DFT results

InIrO4 (P2/c, no. 13) by r²SCAN -> resistivity times mean free path along worst axis 348 ×10⁻¹⁶ Ω m²